Task: estimate the HSE06 with spin–orbit coupling result for Ba4Zr3S10 (space group I4/mmm).
Answer: Seebeck tensor component Saa at 600 K without doping -785 uV/K, Seebeck tensor component Saa at 900 K without doping -518 uV/K, intrinsic Seebeck coefficient along the c axis at 600 K 1160 uV/K and intrinsic Seebeck coefficient along the c axis at 900 K 803 uV/K

Q: What does DFT-r2SCAN give for CaMgCu2Ge2 (space group P-3m1)?
A: The principal component of the electric field gradient at the calcium site is -0.18 ×10²¹ V/m², the asymmetry parameter η of the Ca EFG tensor is 0.00, the magnitude of e²qQ/h at the Ca site is 0.173 MHz, the highest ν_NQR(Ca) is 0.037 MHz, the principal component of the electric field gradient at the magnesium site is 0.47 ×10²¹ V/m² and the asymmetry parameter η of the Mg EFG tensor is 0.00.

Task: estimate the DFT-r2SCAN result for YSc3S6 (space group P21/m) (600 K).
Answer: ω at 50% κph accumulation 68 cm^-1 and ω at 90% κph accumulation 198 cm^-1

Q: What does DFT-r2SCAN give for Pd5AlGe (space group P4/mmm)?
A: The perceptual lightness L* is 84, the CIE a* is -1, the yellowness (b*) is 3 and the C*ab is 3.

Task: estimate the DFT-r2SCAN result for VRu6Si5 (space group Cmmm).
Answer: d ln μ/d ln V of the magnetic moment μ 0.99 and bulk modulus under hydrostatic loading 276 GPa

Task: estimate the r2SCAN with HSE06 band edges result for S vacancy in Cu2B2SeS3 (space group C2) (site 4c at 0.25 0.77 0.31, in the growth that favours it most) (remark: further charges may be stable).
Answer: formation energy with the Fermi level at midgap 2.34 eV

Q: What does DFT-HSE06 give for NaMgNiAtO6 (space group P312)?
A: The calculated bandgap is 2.26 eV.

Q: What does PBEsol+DMFT at 600 K with a fixed double counting give for ordered FeGe0.2Si0.8 (space group R-3m) (double counting: fixed, bands: pbesol, kelvin: 600)?
A: The relative DMFT spectral weight of the magnetic ions at the poorer gap edge (taken as 0 for no gap or a gap set by a wide band) is 0.00 %.

Q: What does DFT-HSE06 give for substitutional Zr on the Hf site next to substitutional La on the Hf site in ferroelectric orthorhombic hafnium oxide (remark: the host may rearrange around La_Hf–Zr_Hf(+2); another spin is within 0.1 eV)?
A: The M_tot (q = +2) is 3 μ_B.

Task: estimate the DFT-r2SCAN result for Hf2TiN4 (space group P21/c).
Answer: net spin moment 0.00 μB/atom

Task: estimate the DFT-r2SCAN result for Zr4PtGa3 (space group Imm2).
Answer: calculated bandgap 0.00 eV

Q: What does DFT-HSE06 give for SrCdB2O5 (space group C2/c)?
A: The calculated bandgap is 5.10 eV.

Task: estimate the DFT-r2SCAN result for FeAgO4 (space group I-4) (remark: doubtful).
Answer: near-EF spin polarization 62.43 %

Q: What does DFT (LDA) give for LiZn2GaS4 (space group I-42m) (at 5 GPa)?
A: The V/N is 17.6 Å³/atom.

Task: estimate the r2SCAN+rVV10 result for K4AuBr3 (space group Cmmm).
Answer: me*[001] 0.32 m_e, electron effective mass along b 1.0 m_e and effective electron mass in the a direction 2.4 m_e

Q: What does DFT-r2SCAN give for Sn2Si2CGe3 (space group Amm2) (at 2 GPa)?
A: The lowest zone-center optical phonon frequency (negative if imaginary) is 47.76 cm^-1.